According to r2SCAN meta-GGA, Cu$_{3}$Ag (No. 11) has an imaginary part of the dielectric constant due to interband transitions at 3 eV of 6.3 and an imaginary part of the dielectric constant due to interband transitions at 5 eV of 4.6. At the r2SCAN meta-GGA level, PdPtB (No. 10) shows an imaginary part of the dielectric constant due to interband transitions at 0.5 eV of 20, an imaginary part of the dielectric constant due to interband transitions at 0.75 eV of 15, an imaginary part of the dielectric constant due to interband transitions at 1 eV of 12, an imaginary part of the dielectric constant due to interband transitions at 1.25 eV of 8.2, an imaginary part of the dielectric constant due to interband transitions at 1.5 eV of 10 and an imaginary part of the dielectric constant due to interband transitions at 2 eV of 17. According to r2SCAN meta-GGA, ZrPd$_{4}$Au$_{3}$ (No. 139) has an imaginary part of the dielectric constant due to interband transitions at 3 eV of 17 and an imaginary part of the dielectric constant due to interband transitions at 5 eV of 6.2. At the r2SCAN meta-GGA level, Zr$_{5}$SnSi$_{2}$ (No. 140) shows an imaginary part of the dielectric constant due to interband transitions at 3 eV of 12 and an imaginary part of the dielectric constant due to interband transitions at 5 eV of 9.3. At the r2SCAN meta-GGA level, LaMg$_{2}$Pd (No. 63) shows an imaginary part of the dielectric constant due to interband transitions at 0.5 eV of 61, an imaginary part of the dielectric constant due to interband transitions at 0.75 eV of 44, an imaginary part of the dielectric constant due to interband transitions at 1 eV of 32, an imaginary part of the dielectric constant due to interband transitions at 1.25 eV of 27, an imaginary part of the dielectric constant due to interband transitions at 1.5 eV of 26 and an imaginary part of the dielectric constant due to interband transitions at 2 eV of 20. According to r²SCAN+rVV10, CaY$_{2}$Sb$_{2}$ (No. 127) has an imaginary part of the dielectric constant due to interband transitions at 0.5 eV of 23, an imaginary part of the dielectric constant due to interband transitions at 0.75 eV of 19, an imaginary part of the dielectric constant due to interband transitions at 1 eV of 15, an imaginary part of the dielectric constant due to interband transitions at 1.25 eV of 18, an imaginary part of the dielectric constant due to interband transitions at 1.5 eV of 12 and an imaginary part of the dielectric constant due to interband transitions at 2 eV of 11. At the r2SCAN meta-GGA level, TaAlB$_{4}$ (No. 71) shows an imaginary part of the dielectric constant due to interband transitions at 0.5 eV of 34, an imaginary part of the dielectric constant due to interband transitions at 0.75 eV of 33, an imaginary part of the dielectric constant due to interband transitions at 1 eV of 29, an imaginary part of the dielectric constant due to interband transitions at 1.25 eV of 25, an imaginary part of the dielectric constant due to interband transitions at 1.5 eV of 22 and an imaginary part of the dielectric constant due to interband transitions at 2 eV of 17. At the r²SCAN+rVV10 level, Sr2Pd2Bi3 (Cmcm) shows an imaginary part of the dielectric constant due to interband transitions at 3 eV of 8.6 and an imaginary part of the dielectric constant due to interband transitions at 5 eV of 5.9.